Simulation summary

Q: What does r2SCAN give for LaMoB4 in Pbam?
A: The mean atomic volume is 11.6 Å³/atom.

Q: What does PBEsol give for the Ti-V-In compound Ti4VIn3 in I4/mmm, #139 (ε_[100] = +1%, uniaxial)?
A: The mean atomic volume is 17.5 Å³/atom.

Task: estimate the r2SCAN result for ScTaCo6 in Fm-3m.
Answer: mean atomic volume 12.2 Å³/atom

Task: estimate the PBEsol result for CrTi2HfN4 (chromium titanium hafnium nitride) in Cm, #8.
Answer: mean atomic volume 9.6 Å³/atom

Q: What does r2SCAN give for RbK2Cu2F7 (rubidium potassium copper fluoride) in I4/mmm, #139?
A: The mean atomic volume is 14.5 Å³/atom.

Task: estimate the r2SCAN result for La5CoGa in C2/c.
Answer: mean atomic volume 29.9 Å³/atom

Task: estimate the r2SCAN result for the Fe-Co-Al compound Fe3Co4Al in P4/mmm, #123.
Answer: mean atomic volume 11.4 Å³/atom

Q: What does HISS+SOC give for Mg3Ir2ZnSi2 in P3m1?
A: The mean atomic volume is 15.8 Å³/atom.